| compound | space group | case | experiment | functional | remark | result |
|---|---|---|---|---|---|---|
| orthorhombic lanthanum gallium telluride La2GaTe | Cmcm, orthorhombic | - | - | r²SCAN+rVV10 | - | volume 31.1 Å³ per atom |
| tetragonal V2RhPd2 intermetallic | I4/mmm, tetragonal | - | - | r2SCAN | - | reflectance (450 nm) 63 %; reflectance (550 nm) 63 %; reflectance (633 nm) 65 %; reflectance (650 nm) 66 % |
| ScRu2Si | Fm-3m | - | - | r2SCAN | - | states at the Fermi level per eV per atom of its element (Sc 3d) 0.51; states at the Fermi level per eV per atom of its element (Ru 4d) 1.06; states at the Fermi level per eV per atom of its element (Si 3p) 0.42 |
| film of SrMg2Sb2(10-11) (P-3m1) on Bi2O3(010) (P2_1/c) | - | - | - | r²SCAN+rVV10 with HSE06 band edges | - | valence offset (film less substrate) 2.17 eV |
| Hf5Ge3(10-10) (P6_3/mcm) covered by Hf(0001) (P6_3/mmc) | - | - | - | r²SCAN+rVV10 | - | work of separation 3.91 J/m²; shortest distance across 2.79 Å; contact potential 0.84 eV |
| orthorhombic Ta2Al intermetallic | Fmmm, orthorhombic | - | - | HSE06 | - | density of states within about 0.2 eV of the Fermi level 0.481 states/eV per atom; mean Fermi velocity 5.759 10⁵ m/s |
| orthorhombic copper nickel oxide Cu2NiO3 | Pmmn, orthorhombic | - | - | r²SCAN+U | - | mean Bader basin volume (Cu) 9.5 Å³; mean Bader basin volume (Ni) 8.6 Å³; mean Bader basin volume (O) 10.5 Å³ |
| tetragonal ordered Sr0.8Ca0.2F2 | I4/m, tetragonal | - | - | r2SCAN | - | electron density of states mass 0.54 m_e; effective density of conduction states at 300 K 9.9e+18 per cm³; distance to the next conduction band 1.26 eV; hole mass 3.7 m_e; hole density of states mass 10 m_e; effective density of valence states at 300 K 8e+20 per cm³ |
| rhombohedral Zn2CaSO6 | R-3, rhombohedral | - | - | PBEsol | without LO-TO splitting | highest zone-center phonon 718 cm⁻¹ |
| Ga2Se5 | C2 | - | - | r2SCAN | - | density 4.71 g/cm³; energy above competing phases 28 meV/atom; cohesive energy 3.09 eV/atom |
| orthorhombic cesium cerium bromide CsCe2Br7 | Pnma, orthorhombic | - | - | r²SCAN+U | - | distance to the next valence band of its spin 0.00 eV; distance to the valence top of the other spin 1.17 eV |
| rhombohedral palladium calcium fluoride PdCaF6 | R-3, rhombohedral | - | - | G0W0+BSE | - | energy of the lowest bright exciton 5.042 eV |
| hexagonal titanium iridium telluride Ti6IrTe2 | P-62m, hexagonal | - | - | r2SCAN | metallic, and in good metals electrons carry most of the heat | bulk over shear modulus 2.24; longitudinal sound speed 5.33 km/s; transverse sound speed 2.82 km/s; mean sound speed 3.15 km/s; Debye temperature 358 K; minimum lattice thermal conductivity 0.89 W/(m K) |
| tetragonal Na2Cm2Ti3O10 | I4/mmm, tetragonal | - | - | HSE06 | - | computed band gap 3.53 eV |
| trigonal cesium rubidium neptunium bromide CsRbNpBr6 | P-31c, trigonal | - | - | r²SCAN+U | - | band centre from the valence band top (filled shells, Np 5f) -1.02 eV; electrons per atom (filled shells, Br 4p) 5.4; band centre from the valence band top (filled shells, Br 4p) -1.20 eV |
| monoclinic RaC2O4·H2O | C2/m, monoclinic | - | - | r2SCAN | - | nearest neighbours (H–O) 0.98 Å; nearest neighbours (C–O) 1.25 Å; nearest neighbours (Ra–O) 2.82 Å |
| Sn3F8 | P21/c | - | - | r²SCAN+rVV10 | - | layer thickness between outermost nuclei 2.93 Å; layer spacing in the crystal 4.67 Å; shortest contact between layers 2.97 Å |
| orthorhombic indium gallium sulfide In2GaS | Cmcm, orthorhombic | -1% biaxial strain in the (010) plane | - | HSE06 | - | volume 22.3 Å³ per atom |
| monoclinic Pd8InGa2 intermetallic | C2/m, monoclinic | - | - | r2SCAN | - | unscreened plasma energy of free electrons 5.17 eV; least unscreened plasma energy over polarisations 4.92 eV; plasmonic quality −ε1/ε2 at 633 nm 0.44; sunlight absorbed by an opaque piece 35 %; daylight through a 10 nm film 28 %; width of hyperbolic range 0.00 eV |
| monoclinic manganese cobalt nickel silicide Mn2CoNiSi2 | P2_1/c, monoclinic | 2 + 2 superlattice | - | PBEsol+DMFT | - | largest lasting moment of a d shell in the paramagnet 2.539 μB; largest instantaneous moment of a d shell 2.960 μB |
| Y4Pd3Al | Pmm2 | - | - | r2SCAN | - | shear modulus 24.7 GPa; Young's modulus 67.3 GPa; Poisson ratio 0.36; density 6.33 g/cm³; hydrostatic bulk modulus 79.9 GPa; universal anisotropy index 0.78 |
| monoclinic C8H12Li2N2O13(1 0 0) | P2_1/m, monoclinic | 2 H termination above H2O4 | - | r²SCAN+rVV10 | - | filled surface states above valence top 0.21 eV; tensile surface stress averaged over directions 0.5 N/m |
| rhombohedral CaMnB2O6 | R-3, rhombohedral | - | - | r²SCAN+rVV10 | - | bulk modulus 144 GPa |
| monoclinic Nd2IrAg intermetallic | P2_1/m, monoclinic | wavelength: 300, thickness: 10 | - | r2SCAN | - | yellowness b* -2; chroma C* 2; share of sunlight that a flat surface absorbs 44 %; transmittance of daylight through a film 10 nm thick 25 %; width of the hyperbolic range of photon energy 0.00 eV; contrast of the reflectance between polarisations at 300 nm 5 points |
| cubic Y12Co6Bi intermetallic | Im-3, cubic | - | - | r2SCAN | - | bulk modulus 55 GPa |
| La2MgCoTe | P4/mmm | - | - | r²SCAN+rVV10 | - | magnetic moment 0.00 μB per atom |
| TiO2-II(1 2 1) | Pbcn, orthorhombic | - | TiO2 (rutile, P42/mnm): mean surface energy 2.2 J/m² (surface enthalpy) | r2SCAN | - | surface energy 1.17 J/m² |
| Ac3Ga2RhO9 | P-3m1 | - | - | r2SCAN | - | energy above hull 10 meV/atom; cohesive energy 5.90 eV/atom; density 9.49 g/cm³; formation energy with spin-orbit coupling -2.746 eV/atom |
| P42/mnm ZnF2(100) on Fd-3m Si(100), fit 3 | - | - | - | r²SCAN+rVV10 | - | work of separation 1.35 J/m²; shortest distance across 1.67 Å; interface dipole -0.296 eV |
| monoclinic Ba2Ir2Sn intermetallic | C2/c, monoclinic | - | - | r2SCAN | - | sunlight absorbed by an opaque piece 52 %; daylight through a 10 nm film 26 %; width of hyperbolic range 0.00 eV; mean interband ε2 from 800 to 2500 nm 20 |
| tetragonal TbSb2O4Cl | P4/mmm, tetragonal | - | - | r2SCAN | 4f levels left out | energy above hull 0.0 meV/atom; density 6.63 g/cm³; formation energy with spin-orbit coupling -2.196 eV/atom |
| orthorhombic NOBr | Pnma, orthorhombic | - | - | SevenNet-0+D3(BJ) (machine-learned potential) | doubtful: it relaxed to a cell whose proportions differ from the given one's by over 8% | volume 24.1 Å³ per atom |